DFT results

When Rb3Sc3USe8 in R-3m is calculated with DFT-HSE06, the calculated direct band gap is 2.09 eV.

When orthorhombic CaGe$_2$O$_5$ is calculated with DFT-r2SCAN, the calculated direct band gap is 3.77 eV.